First-principles data

crystal & space group & theory & remark & ΔH$_f$ [eV atom⁻¹] \\
\hline
TiNbS4 & P-3m1 & r²SCAN+rVV10 & - & -1.35 \\
BaCdSiSe$_4$ & I222 & r²SCAN+rVV10 & - & -1.16 \\
Li$_4$Hg$_3$Bi & I4/mmm & r2SCAN & - & -0.40 \\
Sc$_2$NbO$_5$ & P$\bar{1}$ & r2SCAN & - & -3.40 \\
Ti$_3$MnN & Cmcm & r2SCAN & - & -0.86 \\
Ni2ZnAs2 & R3m & r²SCAN+rVV10 & - & -0.24 \\
NaAuCl$_6$ & C2/m & r²SCAN+rVV10 & - & -0.78 \\
NbW$_2$C & Cmcm & vdW-DF3-opt1 & - & 0.02 \\
Mo5Si2 & I41/amd & r2SCAN & - & -0.02 \\
Fe$_5$Pt & Cmmm & HSE06 & - & -0.25 \\
LaCuIn$_2$ & I4/mmm & r2SCAN & - & -0.44 \\
Ba₂ThI₈ & C2/m, monoclinic & r²SCAN+rVV10 & - & -1.71 \\
KAlSeS & C2 & PBEsol & - & -1.18 \\
TaW2B4 & Immm & rSCAN & - & -0.51 \\
Cu5MoO4 & C2/c & r2SCAN & - & -0.81 \\
NaCrS$_2$ & P$\bar{3}$m1 & WC & doubtful: it includes the strain energy of another functional's geometry & -0.97 \\